ordered Sr₂CuW₀.₂Mo₀.₈O₆ in C2/m by DFT (r2SCAN) → density-of-states mass of conduction electrons 5.2 m_e, Nc at 300 K 3e+20 cm⁻³, energy separation to the next conduction band of the same spin 0.02 eV, mh 1.7 m_e, hole density-of-states effective mass 5.7 m_e, valence band effective density of states Nv at 300 K 3.4e+20 cm⁻³
V6PtAs in Pm-3 by DFT (r2SCAN) → net magnetic moment μ 0.00 Bohr magnetons per atom
La₄CrOSe₆ in Pmn2₁ by DFT (r2SCAN) → density-of-states mass of conduction electrons 5.6 m_e, Nc at 300 K 3.3e+20 cm⁻³, energy separation to the next conduction band of the same spin 0.00 eV, mh 2.9 m_e, hole density-of-states effective mass 2.5 m_e, valence band effective density of states Nv at 300 K 9.8e+19 cm⁻³
Ba₃TeSe₂ in P-3m1, absolute temperature 300 K by r2SCAN+rVV10 → κL,a 5.2 W/m-K, lattice thermal conductivity κl in the b direction 5.2 W/m-K, c-axis lattice thermal conductivity 5.8 W/m-K
La₂Ni₃/4H-SiC(000-1) Schottky contact by r2SCAN with HSE06 band edges (remark: this method failed its lab check) → Schottky barrier height for electrons 1.20 eV, Schottky barrier height for holes 1.93 eV
Sr₂Ag₄In₅ in Immm by DFT (r2SCAN) → average partial charge on strontium by Bader partitioning 1.35 e, average partial charge on silver by Bader partitioning -0.52 e, average partial charge on indium by Bader partitioning -0.13 e
C₂₀H₁₀N₄O₂ in P-1 by r2SCAN+rVV10 → calculated bandgap 1.32 eV
Ti₅MnPt₆ in Immm by DFT (r2SCAN) → bulk modulus K 203 GPa
MgCu₂Zn₄ in I4/mmm by DFT (r2SCAN) → worst-axis ρ0λ 14.3 ×10⁻¹⁶ Ω m²
B20-type manganese monogermanide, dilute Ga solute by DFT (r2SCAN) (remark: it replaces Ge; with a chemical potential of 0.0 eV for the replaced atom) → solution energy E_sol (elemental solute reference) -0.25 eV
C₁₃H₁₀BrClN₂PdS in P-1 by hybrid DFT (HSE06) → calculated smallest direct gap 2.33 eV, calculated fundamental gap including spin–orbit effects 2.30 eV
Hf3TiFe8 in R3m by mTASK (remark: doubtful) → calculated bandgap 0.00 eV
mercuric amidochloride (Hg(NH₂)Cl) in Pmma by r2SCAN+rVV10 and r2SCAN → electron Fröhlich parameter αe 3.58, Eb (electron polaron) 79 meV, electron polaron effective mass 1.3 m_e, effective LO phonon energy ħω_LO 21 meV
BaMgSiO4 in P63 by DFT (r2SCAN) → per-atom electron population of the occupied Ba(5p) states 5.9, centroid of the occupied Ba 5p PDOS (E_VBM = 0) -10.29 eV, per-atom electron population of the occupied Si(3p) states 0.9, centroid of the occupied Si 3p PDOS (E_VBM = 0) -3.29 eV, per-atom electron population of the occupied O(2p) states 5.3, centroid of the occupied O 2p PDOS (E_VBM = 0) -1.80 eV
ordered Sr₀.₅Ca₀.₅Cu₂Ge in P-6m2 by DFT (r2SCAN) → imaginary part of the interband dielectric function at 3 eV 8.8, imaginary part of the interband dielectric function at 5 eV 5.6
YAgAl₄Ge₂ in R-3m by DFT (r2SCAN) → magnitude of e²qQ/h at the Ge site 10.4 MHz, highest ν_NQR(Ge) 1.74 MHz